Calculated properties

DFT-r2SCAN gives Ti2VGa (No. 123) an unscreened plasma energy of the conduction electrons of 2.77 eV, a minimum unscreened plasma energy over polarizations of 2.50 eV, a lowest-energy plasmon of 17.20 eV, a solar absorptance α_s (opaque) of 46 %, a T_lum (film thickness 10 nm) of 19 % and a spectral extent of optical hyperbolicity of 0.00 eV.
DFT-r2SCAN gives ScZnSb2 (No. 8) an unscreened plasma energy of the conduction electrons of 5.37 eV, a minimum unscreened plasma energy over polarizations of 3.55 eV, a lowest-energy plasmon of 15.10 eV, a plasmonic figure of merit −ε′/ε″ at 633 nm of 0.05, a solar absorptance α_s (opaque) of 38 % and a T_lum (film thickness 10 nm) of 21 %.
DFT-r2SCAN predicts that MgAg3Zn2 (No. 65) has an unscreened plasma energy of the conduction electrons of 7.93 eV, a minimum unscreened plasma energy over polarizations of 7.40 eV, a plasmonic figure of merit −ε′/ε″ at 633 nm of 1.4, a solar absorptance α_s (opaque) of 19 %, a T_lum (film thickness 10 nm) of 35 % and a spectral extent of optical hyperbolicity of 0.00 eV.
DFT-r2SCAN gives BaLaPt8B2 (No. 191) an unscreened plasma energy of the conduction electrons of 3.61 eV, a minimum unscreened plasma energy over polarizations of 2.62 eV, a lowest-energy plasmon of 20.36 eV, a solar absorptance α_s (opaque) of 43 %, a T_lum (film thickness 10 nm) of 23 % and a spectral extent of optical hyperbolicity of 0.00 eV.
DFT-r2SCAN predicts that Ba3Ag2In9 (No. 71) has an unscreened plasma energy of the conduction electrons of 2.99 eV, a minimum unscreened plasma energy over polarizations of 2.48 eV, a lowest-energy plasmon of 10.34 eV, a plasmonic figure of merit −ε′/ε″ at 633 nm of 0.20, a solar absorptance α_s (opaque) of 37 % and a T_lum (film thickness 10 nm) of 19 %.
DFT-r2SCAN gives Ba2EuReO6 (No. 87) an unscreened plasma energy of the conduction electrons of 1.45 eV, a minimum unscreened plasma energy over polarizations of 1.37 eV, a lowest-energy plasmon of 1.34 eV, an energy width of the transparent range above the plasmon of 2.21 eV, a solar absorptance α_s (opaque) of 72 % and a T_lum (film thickness 10 nm) of 97 %.
DFT-r2SCAN gives LaIrGe (No. 198) an unscreened plasma energy of the conduction electrons of 2.70 eV, a lowest-energy plasmon of 13.94 eV, a solar absorptance α_s (opaque) of 48 %, a T_lum (film thickness 10 nm) of 24 % and a mean ε2 over 800–2500 nm (interband only, no Drude term) of 24.
DFT-r2SCAN gives Pt2Cu5Ge (Pbam) an unscreened plasma energy of the conduction electrons of 4.88 eV, a minimum unscreened plasma energy over polarizations of 4.48 eV, a lowest-energy plasmon of 16.49 eV, a plasmonic figure of merit −ε′/ε″ at 633 nm of 0.57, a solar absorptance α_s (opaque) of 32 % and a T_lum (film thickness 10 nm) of 28 %.
DFT-r2SCAN predicts that LiNiZnGa (No. 216) has an unscreened plasma energy of the conduction electrons of 7.90 eV, a lowest-energy plasmon of 13.99 eV, a plasmonic figure of merit −ε′/ε″ at 633 nm of 0.42, a solar absorptance α_s (opaque) of 30 %, a T_lum (film thickness 10 nm) of 38 % and a mean ε2 over 800–2500 nm (interband only, no Drude term) of 11.
DFT-r2SCAN gives Pd4Al3Ge (No. 146) an unscreened plasma energy of the conduction electrons of 4.53 eV, a lowest-energy plasmon of 18.15 eV, a solar absorptance α_s (opaque) of 45 %, a T_lum (film thickness 10 nm) of 21 %, a spectral extent of optical hyperbolicity of 0.00 eV and a mean ε2 over 800–2500 nm (interband only, no Drude term) of 20.
DFT-r2SCAN predicts that BaCuIn2Ge (No. 107) has an unscreened plasma energy of the conduction electrons of 4.23 eV, a minimum unscreened plasma energy over polarizations of 2.50 eV, a lowest-energy plasmon of 11.79 eV, a solar absorptance α_s (opaque) of 43 %, a T_lum (film thickness 10 nm) of 18 % and a spectral extent of optical hyperbolicity of 0.10 eV.
DFT-r2SCAN gives La3Pd2Ag4 (No. 12) an unscreened plasma energy of the conduction electrons of 3.38 eV, a minimum unscreened plasma energy over polarizations of 3.05 eV, a lowest-energy plasmon of 10.35 eV, a plasmonic figure of merit −ε′/ε″ at 633 nm of 0.36, a solar absorptance α_s (opaque) of 42 % and a T_lum (film thickness 10 nm) of 39 %.
r2SCAN+rVV10 predicts that Sc6Sb5Te (No. 12) has an unscreened plasma energy of the conduction electrons of 3.16 eV, a lowest-energy plasmon of 15.90 eV, a solar absorptance α_s (opaque) of 58 %, a T_lum (film thickness 10 nm) of 30 %, a spectral extent of optical hyperbolicity of 0.00 eV and a mean ε2 over 800–2500 nm (interband only, no Drude term) of 9.4.
DFT-r2SCAN predicts that Li2Hg2In (No. 127) has an unscreened plasma energy of the conduction electrons of 6.53 eV, a lowest-energy plasmon of 9.95 eV, a plasmonic figure of merit −ε′/ε″ at 633 nm of 1.7, a solar absorptance α_s (opaque) of 19 %, a T_lum (film thickness 10 nm) of 27 % and a spectral extent of optical hyperbolicity of 0.00 eV.
DFT-r2SCAN gives PdPtB (No. 10) an unscreened plasma energy of the conduction electrons of 5.53 eV, a minimum unscreened plasma energy over polarizations of 4.31 eV, a lowest-energy plasmon of 21.75 eV, a solar absorptance α_s (opaque) of 47 %, a T_lum (film thickness 10 nm) of 27 % and a spectral extent of optical hyperbolicity of 0.18 eV.
DFT-r2SCAN predicts that ScMoN2 (R-3m) has an unscreened plasma energy of the conduction electrons of 3.44 eV, a lowest-energy plasmon of 12.92 eV, a solar absorptance α_s (opaque) of 47 % and a mean ε2 over 800–2500 nm (interband only, no Drude term) of 27.
DFT-r2SCAN predicts that CuAgAu2 (No. 123) has an unscreened plasma energy of the conduction electrons of 8.02 eV, a minimum unscreened plasma energy over polarizations of 7.93 eV, a plasmonic figure of merit −ε′/ε″ at 633 nm of 2.5, a solar absorptance α_s (opaque) of 20 %, a T_lum (film thickness 10 nm) of 52 % and a spectral extent of optical hyperbolicity of 0.00 eV.
DFT-r2SCAN gives Mg7Au2Sn (No. 139) an unscreened plasma energy of the conduction electrons of 5.69 eV, a minimum unscreened plasma energy over polarizations of 5.37 eV, a lowest-energy plasmon of 10.24 eV, a plasmonic figure of merit −ε′/ε″ at 633 nm of 0.09, a solar absorptance α_s (opaque) of 31 % and a T_lum (film thickness 10 nm) of 14 %.
DFT-r2SCAN predicts that Li4Mg2HgGa (P-4m2) has an unscreened plasma energy of the conduction electrons of 6.05 eV, a minimum unscreened plasma energy over polarizations of 5.61 eV, a lowest-energy plasmon of 2.07 eV, an energy width of the transparent range above the plasmon of 0.00 eV, a plasmonic figure of merit −ε′/ε″ at 633 nm of 1.4 and a solar absorptance α_s (opaque) of 29 %.
DFT-r2SCAN predicts that CaPd3B (No. 63) has an unscreened plasma energy of the conduction electrons of 3.72 eV, a minimum unscreened plasma energy over polarizations of 2.74 eV, a lowest-energy plasmon of 12.09 eV, a solar absorptance α_s (opaque) of 45 %, a T_lum (film thickness 10 nm) of 24 % and a spectral extent of optical hyperbolicity of 0.00 eV.
DFT-r2SCAN predicts that ZnIn (No. 221) has an unscreened plasma energy of the conduction electrons of 12.06 eV, a lowest-energy plasmon of 11.42 eV, a plasmonic figure of merit −ε′/ε″ at 633 nm of 9.0, a solar absorptance α_s (opaque) of 3 %, a T_lum (film thickness 10 nm) of 16 % and a mean ε2 over 800–2500 nm (interband only, no Drude term) of 44.
DFT-r2SCAN predicts that Sr2CaPt7Si2 (No. 166) has an unscreened plasma energy of the conduction electrons of 4.53 eV, a minimum unscreened plasma energy over polarizations of 3.50 eV, a plasmonic figure of merit −ε′/ε″ at 633 nm of 0.71, a solar absorptance α_s (opaque) of 37 %, a T_lum (film thickness 10 nm) of 37 % and a spectral extent of optical hyperbolicity of 0.00 eV.
DFT-r2SCAN gives Pd4Au5Zn2 (P2/m) an unscreened plasma energy of the conduction electrons of 6.32 eV, a minimum unscreened plasma energy over polarizations of 5.92 eV, a plasmonic figure of merit −ε′/ε″ at 633 nm of 0.37, a solar absorptance α_s (opaque) of 34 %, a T_lum (film thickness 10 nm) of 29 % and a spectral extent of optical hyperbolicity of 0.00 eV.
DFT-r2SCAN gives Sc3WC3 (Cmcm) an unscreened plasma energy of the conduction electrons of 2.61 eV, a minimum unscreened plasma energy over polarizations of 1.78 eV, a lowest-energy plasmon of 10.44 eV, a solar absorptance α_s (opaque) of 56 %, a T_lum (film thickness 10 nm) of 37 % and a spectral extent of optical hyperbolicity of 0.00 eV.
DFT-r2SCAN gives Mg3Pt2 (No. 12) an unscreened plasma energy of the conduction electrons of 5.55 eV, a minimum unscreened plasma energy over polarizations of 5.26 eV, a lowest-energy plasmon of 14.57 eV, a plasmonic figure of merit −ε′/ε″ at 633 nm of 1.0, a solar absorptance α_s (opaque) of 26 % and a T_lum (film thickness 10 nm) of 30 %.
DFT-r2SCAN gives AgGa8 (No. 139) an unscreened plasma energy of the conduction electrons of 9.13 eV, a minimum unscreened plasma energy over polarizations of 8.93 eV, a lowest-energy plasmon of 13.65 eV, a plasmonic figure of merit −ε′/ε″ at 633 nm of 2.3, a solar absorptance α_s (opaque) of 9 % and a T_lum (film thickness 10 nm) of 9 %.
DFT-r2SCAN gives WPt9Al2 (P4/mmm) an unscreened plasma energy of the conduction electrons of 2.71 eV, a minimum unscreened plasma energy over polarizations of 1.93 eV, a solar absorptance α_s (opaque) of 40 %, a T_lum (film thickness 10 nm) of 11 %, a spectral extent of optical hyperbolicity of 0.00 eV and a mean ε2 over 800–2500 nm (interband only, no Drude term) of 36.
DFT-r2SCAN gives BaAgZn (No. 187) an unscreened plasma energy of the conduction electrons of 4.77 eV, a minimum unscreened plasma energy over polarizations of 3.95 eV, a lowest-energy plasmon of 7.44 eV, a plasmonic figure of merit −ε′/ε″ at 633 nm of 1.2, a solar absorptance α_s (opaque) of 31 % and a T_lum (film thickness 10 nm) of 43 %.
DFT-r2SCAN predicts that Ta3RhBe8 (No. 156) has an unscreened plasma energy of the conduction electrons of 2.35 eV, a minimum unscreened plasma energy over polarizations of 2.23 eV, a lowest-energy plasmon of 20.68 eV, a plasmonic figure of merit −ε′/ε″ at 633 nm of 0.02, a solar absorptance α_s (opaque) of 42 % and a T_lum (film thickness 10 nm) of 19 %.
DFT-r2SCAN gives TaNb2AlB8 (No. 191) an unscreened plasma energy of the conduction electrons of 5.77 eV, a minimum unscreened plasma energy over polarizations of 4.75 eV, a lowest-energy plasmon of 23.64 eV, a plasmonic figure of merit −ε′/ε″ at 633 nm of 0.28, a solar absorptance α_s (opaque) of 36 % and a T_lum (film thickness 10 nm) of 23 %.
DFT-r2SCAN predicts that Lu5Ga3 (No. 193) has an unscreened plasma energy of the conduction electrons of 1.89 eV, a minimum unscreened plasma energy over polarizations of 1.74 eV, a lowest-energy plasmon of 13.97 eV, a plasmonic figure of merit −ε′/ε″ at 633 nm of 0.11, a solar absorptance α_s (opaque) of 45 % and a T_lum (film thickness 10 nm) of 27 %.
DFT-r2SCAN predicts that YScAg2Sn2 (P3m1) has an unscreened plasma energy of the conduction electrons of 1.83 eV, a minimum unscreened plasma energy over polarizations of 1.29 eV, a lowest-energy plasmon of 12.93 eV, a solar absorptance α_s (opaque) of 49 %, a T_lum (film thickness 10 nm) of 22 % and a spectral extent of optical hyperbolicity of 0.00 eV.